DFT (r2SCAN) gives strontium tetraborate (SrB$_4$O$_7$) (Pmn2$_1$) an electron Frohlich coupling of 3.70, an electron polaron binding of 316 meV, an electron polaron mass of 3.3 m_e and a mean longitudinal polar phonon of 81 meV.
DFT (r2SCAN) predicts that dicalcium plumbide (Ca$_2$Pb) (Pnma) has an electron Frohlich coupling of 0.393, an electron polaron binding of 6.7 meV, an electron polaron mass of 0.29 m_e, a hole Frohlich coupling of 0.382, a hole polaron binding of 6.7 meV and a hole polaron mass of 0.20 m_e.
DFT (r2SCAN) predicts that Ru2AsP3 (Pm) has an electron Frohlich coupling of 0.332, an electron polaron binding of 15 meV, an electron polaron mass of 0.75 m_e, a hole Frohlich coupling of 0.214, a hole polaron binding of 9.4 meV and a hole polaron mass of 0.31 m_e.
DFT (r2SCAN) gives MgScO(BO3) (Pmc21) an electron Frohlich coupling of 4.67, an electron polaron binding of 380 meV and a mean longitudinal polar phonon of 76 meV.
DFT (r2SCAN) predicts that Ba$_3$ZnO$_4$ (R$\bar{3}$c) has an electron Frohlich coupling of 3.54, an electron polaron binding of 172 meV, an electron polaron mass of 2.1 m_e, a hole Frohlich coupling of 4.65, a hole polaron binding of 228 meV and a hole polaron mass of 6.3 m_e.
r2SCAN+rVV10 and r2SCAN predicts that NbS$_4$ (C2/c) has an electron Frohlich coupling of 0.152, an electron polaron binding of 5.1 meV, an electron polaron mass of 0.65 m_e and a mean longitudinal polar phonon of 33 meV.
DFT (r2SCAN) gives Lu(CH$_3$ON)$_2$(HCO$_2$)$_3$ (C2) an electron Frohlich coupling of 13.1, a hole Frohlich coupling of 8.20 and a mean longitudinal polar phonon of 45 meV.
r2SCAN+rVV10 and r2SCAN predicts that ordered Mg$_{0.4}$Cd$_{0.6}$Te$_{0.2}$S$_{0.8}$ (I$\bar{4}$m2) has an electron Frohlich coupling of 0.624, an electron polaron binding of 23 meV and an electron polaron mass of 0.21 m_e.
DFT (r2SCAN) gives O3-NaRhO$_2$ (R$\bar{3}$m) an electron Frohlich coupling of 1.01, an electron polaron binding of 64 meV, an electron polaron mass of 1.1 m_e, a hole Frohlich coupling of 2.32, a hole polaron binding of 149 meV and a hole polaron mass of 6.6 m_e.
DFT (r2SCAN) gives Ho$_2$HgO$_4$ (C2/m) an electron Frohlich coupling of 2.62, an electron polaron binding of 157 meV, an electron polaron mass of 2.1 m_e and a mean longitudinal polar phonon of 57 meV.
r2SCAN+rVV10 and r2SCAN predicts that ordered Ga$_{0.5}$Al$_{0.5}$Sb (R3m) has an electron Frohlich coupling of 0.038, an electron polaron binding of 1.2 meV, an electron polaron mass of 0.064 m_e, a hole Frohlich coupling of 0.087, a hole polaron binding of 2.9 meV and a hole polaron mass of 0.37 m_e.
DFT (r2SCAN) gives SrAl$_2$TeO$_6$ (C2/c) an electron Frohlich coupling of 4.31, an electron polaron binding of 302 meV, an electron polaron mass of 7.0 m_e, a hole Frohlich coupling of 8.21 and a mean longitudinal polar phonon of 65 meV.